ScAl₂N₃ in P6̄m2, Co(Al) (site 1 of 3), 1 in 12
functional: GGA-PBEsol
net magnetic moment of the simulation cell (spin only): 2 Bohr magnetons
largest local spin magnetic moment μ_spin: 1.457 Bohr magnetons

YMoN₃ in C2/c, Ta(Mo), 1 in 8
functional: r²SCAN
net magnetic moment of the simulation cell (spin only): 1 Bohr magnetons
largest local spin magnetic moment μ_spin: 0.534 Bohr magnetons

ordered Sr₀.₂₅Ca₀.₇₅O in Pm3̄m, Rb(Sr), 1 in 8
functional: r²SCAN
net magnetic moment of the simulation cell (spin only): 1 Bohr magnetons
largest local spin magnetic moment μ_spin: 0.161 Bohr magnetons

ZnCrPO₅ in P1̄, V(Zn)⁰, 32-atom cell
functional: r²SCAN
net magnetic moment of the simulation cell (spin only): 0.000 Bohr magnetons
largest local spin magnetic moment μ_spin: 2.427 Bohr magnetons